Q: What does SevenNet-0 (machine-learned potential) give for Pb2ZnSTe2 (I4/mmm, tetragonal)?
A: The V/N is 32.0 Å^3/atom.

Task: estimate the r2SCAN+SOC result for hole transport in lanthanum yttrium oxide (P2_1/m, monoclinic).
Answer: Seebeck coefficient α for a doping density of 1e+18/cm³ at 600 K 800 μV K⁻¹, Seebeck coefficient α for a doping density of 1e+19/cm³ at 600 K 602 μV K⁻¹, Seebeck coefficient α for a doping density of 1e+20/cm³ at 600 K 403 μV K⁻¹ and Seebeck coefficient α for a doping density of 1e+21/cm³ at 600 K 206 μV K⁻¹

Task: estimate the r2SCAN+rVV10 result for ordered AgI0.5Br0.25Cl0.25 (I-42m, tetragonal).
Answer: CBM effective mass 0.22 m0

Task: estimate the r2SCAN+U result for MgMn3TiO8 (Cm).
Answer: average QTAIM atomic volume of Mg 5.4 Å^3, average QTAIM atomic volume of Mn 7.6 Å^3, average QTAIM atomic volume of Ti 6.8 Å^3 and average QTAIM atomic volume of O 14.0 Å^3

Task: estimate the r²SCAN result for Sc8CO4N3 (R-3m, rhombohedral).
Answer: real relative permittivity (n² − k²) at 633 nm -1.3 and imaginary relative permittivity (2nk) at 633 nm 1.2

Q: What does r2SCAN+U give for Bi2NiInO6 (Pc) (remark: may be too low, without LO-TO splitting)?
A: The maximum phonon frequency is 565 cm-1.

Task: estimate the r2SCAN+DMFT at 600 K with a fixed double counting result for Zr4Mn7Be (P-3m1, trigonal) (double counting: fixed, bands: r2scan, kelvin: 600).
Answer: minimum of the magnetic-ion character at the VBM and at the CBM (DMFT, 0 if gapless or if the gap is set by a wide band) 0.00 %

Q: What does r²SCAN give for Nb4SiC2S (P-6m2, hexagonal)?
A: The n(S 3p) per atom summed over filled states is 4.5 and the S 3p-band center vs. EF (occupied states) is -5.93 eV.

Q: What does r2SCAN+rVV10 give for AlGeBi (Pm, monoclinic)?
A: The density ρ is 6.96 g/cm³, the energy relative to the most stable decomposition products is 73 meV per atom, the cohesive energy is 3.38 eV per atom and the DOS(EF) is 0.27 per eV per atom.

Q: What does r2SCAN+rVV10 give for Ba3Sn2S7 (P2_1/c, monoclinic) (calculated at 300 K)?
A: The lattice thermal conductivity (κl) along [100] is 0.49 W/m·K, the κL,b is 0.47 W/m·K and the c-axis lattice thermal conductivity is 0.52 W/m·K.

Task: estimate the r2SCAN+rVV10 result for Sr2SnSbAs (P2_1/m, monoclinic) (calculated at 300 K).
Answer: median mean free path of heat-carrying phonons 28 nm, κ-weighted median phonon speed 1.6 km/s and median lifetime of the phonons responsible for heat conduction 16 ps

Task: estimate the r²SCAN result for CuPdVO6 (P2_1/m, monoclinic).
Answer: formation energy -1.16 eV per atom

Q: What does r²SCAN give for scheelite-type silver pertechnetate (I4_1/a, tetragonal) (remark: without LO-TO splitting)?
A: The top zone-centre optical mode is 896 cm-1.

Q: What does r2SCAN+rVV10 shifted to the HSE06 gap give for PdGa2I8 (C2/m, monoclinic)?
A: The n∞ is 2.29, the electronic dielectric constant is 5.26, the refractive index at 589 nm is 2.78, the long-wavelength Δn is 0.315, the Δn at 589 nm is 0.873 and the optical absorption edge at 1 μm⁻¹ (direct transitions only) is 2.09 eV.

Q: What does r²SCAN give for Ge on Zr's site next to a vacancy of Zr in monoclinic ZrO2 (P21/c) (remark: Ge_Zr–v_Zr(-4) may not be converged)?
A: The E(d = 4.56 Å) − E(nearest pair) for q = -4 (lowest found) is 0.62 eV.

Q: What does r2SCAN+U give for Pb2NiPuO8 (Cmmm, orthorhombic)?
A: The average partial charge on lead by Bader partitioning is 2.18 e, the average partial charge on nickel by Bader partitioning is 1.40 e, the average partial charge on plutonium by Bader partitioning is 2.73 e and the average partial charge on oxygen by Bader partitioning is -1.06 e.